Simulation summary

Compound & System & Functional & Remark & Unrelaxed charge transition level from E_VBM, 0 → -1 in the 0 geometry [eV] & EC − Et, vertical transition 0 → -1 [eV] & Unrelaxed charge transition level from E_VBM, -1 → 0 in the -1 geometry [eV] & EC − Et, vertical transition -1 → 0 [eV] \\
\hline
non-crystalline O0.6364La0.1818Hf0.1818 & Ag_{i} center, averaged over sites & DFT-HSE06 & this method missed its lab check; a learned potential made the glass & 4.72 & 0.61 & 2.36 & 2.97 \\